DFT results

C6H12N2O5 (C2/c, no. 15) was studied in r2SCAN+rVV10, where its mean Bader basin volume V_Bader of C equals 6.0 Å³, its mean Bader basin volume V_Bader of H equals 5.1 Å³, its mean Bader basin volume V_Bader of O equals 14.6 Å³ and its mean Bader basin volume V_Bader of N equals 16.3 Å³.